Simulation summary

Calculations on K₂ScV₃F₁₂ (R3̄m) with HSE06 yield a theoretical E_g (one spin channel) of 8.61 eV. With r2SCAN, we obtain for Ca2Ta2O7 (Fd-3m) a heat of formation of -3.31 eV atom⁻¹. Calculations on cubic SrTiO₃(110) covered by tetragonal IrO₂(100) with r2SCAN+rVV10 (remark: this method failed a lab check: work of separation) yield a work of separation W_sep of 2.39 J/m^2. With HSE06 + SOC, we obtain for n-type carriers in Sr₂BiInO₆ (P2₁/c) a 300 K Seebeck coefficient when doped to 1e+18 carriers per cubic centimeter of -384 uV/K, a 300 K Seebeck coefficient when doped to 1e+19 carriers per cubic centimeter of -196 uV/K and a 300 K Seebeck coefficient when doped to 1e+20 carriers per cubic centimeter of -60 uV/K. With PBEsol, we obtain for Rb2Na2HgP2 (R-3m) (remark: doubtful: two programs disagree under PBEsol) a polycrystalline shear wave velocity of 1.188 km s⁻¹ and a Debye characteristic temperature from elastic data of 125.0 K. With r2SCAN, we obtain for Sc5HfN5 (C2/m) a total magnetic moment per atom of 0.00 μB/atom. Calculations on a-Hf₀.₈₈Zr₀.₁₂O₂ with r2SCAN+rVV10 (remark: a learned potential made the glass) yield a ρ of 9.065 g/cm3, a tensile modulus of 150.869 GPa, a cation coordination number (mean) of 6.455, an average bond distance of 2.112 Å and an energy of formation of -3.721 eV atom⁻¹. Calculations on Sr3Pt2Sn3 (C2/m) with r2SCAN yield a worst-axis ρ_0λ of 36.6 ×10⁻¹⁶ Ω m². With r2SCAN+U, we obtain for double perovskite Ba₂CoReO₆ a Ba RMS displacement per axis at 0 K of 0.035 Å, a Co RMS displacement per axis at 0 K of 0.041 Å, a Re RMS displacement per axis at 0 K of 0.027 Å and an O RMS displacement per axis at 0 K of 0.059 Å. With r2SCAN+U+rVV10 and HSE06, we obtain for KFeCl₄ (Pnna) a vibrational frequency with the highest IR intensity of 371 cm-1, an absolute infrared intensity of the most intense band of 201 km/mol, a total integrated IR intensity of 748 km/mol and a highest polar LO phonon frequency of 408 cm-1. Calculations on Si(100) with a NbCr₂ overlayer with r2SCAN with HSE06 band edges (remark: this method failed its lab check) yield an electron injection barrier of 0.52 eV and a hole injection barrier of 0.60 eV. Calculations on tetragonal GeO₂(100) covered by cubic Ba₃SnO(100) with r2SCAN+rVV10 yield a shortest distance across the interface of 2.54 Å and an interface dipole potential of -2.67 eV. With r2SCAN, we obtain for TlSrO₂Cl (P2₁/m) a r2SCAN band gap without spin-orbit coupling of 2.46 eV. With MS0, we obtain for MnIrCoSn (F4̄3m) an average volume per atom of 14.4 A^3/atom. Calculations on holes in Cu2ZnSiTe3S (Cm) with HSE06 + SOC yield a max. power factor/τ (T = 300 K) of 13 ×10¹⁰ W/(m K² s), a max. power factor/τ (T = 600 K) of 37 ×10¹⁰ W/(m K² s) and a max. power factor/τ (T = 900 K) of 60 ×10¹⁰ W/(m K² s). With r2SCAN, we obtain for the (100) surface of Sc₃AuN (Imma) a workfunction of 2.81 eV.